Computed values

Ba2CuAs2 [Cmc21] was studied in PET-OMat-S (machine-learned potential), where its unit cell volume (Z = 4) equals 642.5 Å³.

Within DFT-r2SCAN, Li6ZnO4 [P42/nmc] is found to have a unit cell volume (22 atoms) of 194.5 Å³ and a volume per atom of 8.840 Å³.

Within DFT-PBEsol, Sc₄GeSe₃ [Pmmm] is found to have a unit cell volume of 159.0 Å³ and a number of formula units Z of 1.

Within DFT-r2SCAN, SbAsTa₂O₈ [P1] is found to have a unit cell volume (12 atoms) of 159.5 Å³ and a volume per atom of 13.29 Å³.

AlSc₃N₄ [C2/m] was studied in DFT-r2SCAN, where its unit cell volume equals 170.3 Å³, its number of formula units Z equals 2 and its volume per atom equals 10.64 Å³.

Within r2SCAN+U, ScGa2MoO6 [C2/c] is found to have a unit cell volume of 474.4 Å³ and a number of formula units Z of 4.

Cu9S5 [R-3m] was studied in r2SCAN+rVV10, where its unit cell volume (hexagonal axes, 42 atoms) equals 609.0 Å³.

Cu3Au-type Ir₃V was studied in BEEF-vdW, where its unit cell volume equals 56.74 Å³ and its number of formula units Z equals 1.

Within DFT-r2SCAN, In₂Pd₄Ti₃HfSb₂ [C2] is found to have a unit cell volume of 480.3 Å³ and a number of formula units Z of 2.

Within DFT-r2SCAN, Pb₃La₂ [P1̄] is found to have a unit cell volume of 638.2 Å³, a number of atoms in the cell of 20 and a volume per atom of 31.91 Å³.

SnSiP₂ [I4̄2d] was studied in DFT-r2SCAN, where its unit cell volume equals 346.5 Å³, its number of formula units Z equals 4 and its volume per atom equals 21.66 Å³.

Within r2SCAN+rVV10, GaAlAsSb [R3m] is found to have a unit cell volume (hexagonal axes) of 306.8 Å³, a number of atoms in the cell of 12 and a volume per atom of 25.57 Å³.

Within r2SCAN+rVV10, Ti₈ON₃ [C2/m] is found to have a unit cell volume (Z = 2) of 292.6 Å³.

FeSi2 [Cmce] was studied in DFT-HSE06, where its unit cell volume equals 578.1 Å³, its number of formula units Z equals 16 and its volume per atom equals 12.04 Å³.

Within r2SCAN+U+rVV10, MoVCl₆ [F222] is found to have a unit cell volume of 1530 Å³ and a number of formula units Z of 8.

Within r2SCAN+rVV10, CaSrCs₂I₆ [Fm3̄m] is found to have a unit cell volume of 1935 Å³ and a number of formula units Z of 4.

AuLa₂Sr [P4mm] was studied in DFT-r2SCAN, where its unit cell volume (4 atoms) equals 141.4 Å³.

Within DFT-r2SCAN, Zn₂Ag₁₀La [Fmmm] is found to have a unit cell volume (Z = 4) of 961.5 Å³ and a volume per atom of 18.49 Å³.

AuV₅ [Cmmm] was studied in vdW-DF, where its unit cell volume equals 176.1 Å³, its number of atoms in the cell equals 12 and its volume per atom equals 14.67 Å³.

Within DFT-r2SCAN, ordered NiAl₀.₇₅In₁.₂₅ [P4̄3m] is found to have a unit cell volume (12 atoms) of 213.9 Å³.

Within DFT-r2SCAN, Gd₂Cl₃ [C2/m] is found to have a unit cell volume of 548.8 Å³, a number of formula units Z of 4 and a volume per atom of 27.44 Å³.

Al₃Pd₂Y [P6/mmm] was studied in DFT-HSE06, where its unit cell volume equals 104.9 Å³ and its number of atoms in the cell equals 6.

Within r2SCAN+rVV10, AgRb₂Br₃Cl [Amm2] is found to have a unit cell volume of 493.8 Å³ and a number of atoms in the cell of 14.

Cd₆HgS₇ [R3m] was studied in DFT-PBEsol, where its unit cell volume (hexagonal axes, Z = 3) equals 1047 Å³ and its volume per atom equals 24.92 Å³.

In5N4As [R3m] was studied in DFT-PBEsol, where its unit cell volume (hexagonal axes) equals 526.9 Å³, its number of atoms in the cell equals 30 and its volume per atom equals 17.56 Å³.

Within DFT-r2SCAN, Pd₉Mn₂Nb [P4/mmm] is found to have a unit cell volume of 180.2 Å³, a number of formula units Z of 1 and a volume per atom of 15.02 Å³.

TiSiC2 [P63mc] was studied in DFT-PBE, where its unit cell volume (Z = 2) equals 94.57 Å³ and its volume per atom equals 11.82 Å³.

ZnMnCaH₆ [P6₃/mmc] was studied in DFT-r2SCAN, where its unit cell volume equals 154.3 Å³ and its number of atoms in the cell equals 18.

C15 Mo₂Hf was studied in r2SCAN+D4, where its unit cell volume equals 428.2 Å³, its number of formula units Z equals 8 and its volume per atom equals 17.84 Å³.

Ga₁₆Ni₇Zr₆ [Fm3̄m] was studied in DFT-r2SCAN, where its unit cell volume equals 1775 Å³ and its number of atoms in the cell equals 116.

Within r2SCAN+SOC, CuCaAs [P4/nmm] is found to have a unit cell volume of 116.3 Å³ and a number of atoms in the cell of 6.

Within r2SCAN+D3(BJ)-ATM, zinc-blende TaC is found to have a unit cell volume (8 atoms) of 110.8 Å³.